First-principles data

crystal & space group & system & theory & remark & dissociative adsorption barrier of gas-phase NH3 (RPBE) [eV] & RPBE energy barrier for NH3 dissociation from the molecularly adsorbed state [eV] & NH3 dissociation TS energy (RPBE) [eV] \\
\hline
YNi4In & No. 216 & (100)-oriented surface & RPBE & on (100), N next to Y, H to Ni and Y & 0.07 & 0.84 & 0.07 \\